Q: What does PET-OMat-S+D3(BJ) (machine-learned potential) give for SrMoS4 (I41/amd) (+4.5% biaxial strain parallel to (001), zero out-of-plane strain)?
A: The energy relative to the unstrained structure is 19.87 meV per atom and the ⟨σ_∥⟩ (tension positive) is 2.119 GPa.

Q: What does PET-OMAD-S (machine-learned potential) give for Ge4Sn4S2Te5Se (P2/m) (-1.5% biaxial strain in the (001) plane)?
A: The energy relative to the unstrained structure is 1.862 meV per atom and the ⟨σ_∥⟩ (tension positive) is -0.842 GPa.

Task: estimate the r²SCAN result for Ag2CuAl4 (R3m) (-3% biaxial strain parallel to (0001), zero out-of-plane strain).
Answer: energy relative to the unstrained structure 22.58 meV per atom and ⟨σ_∥⟩ (tension positive) -8.324 GPa

Task: estimate the rVV10 result for HfZrPtS6 (P3m1) (+2.25% biaxial strain parallel to (0001)).
Answer: energy relative to the unstrained structure 11.27 meV per atom and ⟨σ_∥⟩ (tension positive) 3.596 GPa

Q: What does MACE-MPA-0 (machine-learned potential) give for WO3 (P-421m) (-0.75% biaxial strain parallel to (001))?
A: The energy relative to the unstrained structure is 1.386 meV per atom and the ⟨σ_∥⟩ (tension positive) is -2.613 GPa.

Q: What does PBEsol+D3(BJ)-ATM give for Ga3Al3P4N2 (P3m1) (-3.6% biaxial strain parallel to (11-20), zero out-of-plane strain)?
A: The energy relative to the unstrained structure is 38.81 meV per atom and the ⟨σ_∥⟩ (tension positive) is -11.31 GPa.

Task: estimate the DFT-LDA result for 2H delafossite CuAlO2 (uniaxial ε_[1-100] = -4.5%, ε_⊥ = 0).
Answer: energy relative to the unstrained structure 21.87 meV per atom and uniaxial stress (tension positive) -16.30 GPa

Q: What does DFT-LDA give for orthorhombic InVO4 (uniaxial ε_[100] = +1.6%, ε_⊥ = 0)?
A: The energy relative to the unstrained structure is 2.199 meV per atom and the uniaxial stress (tension positive) is 3.318 GPa.

Task: estimate the MACE-MPA-0 (machine-learned potential) result for NaIn2I3 (Immm) (-3% biaxial strain in the (010) plane).
Answer: energy relative to the unstrained structure 9.957 meV per atom and ⟨σ_∥⟩ (tension positive) -1.411 GPa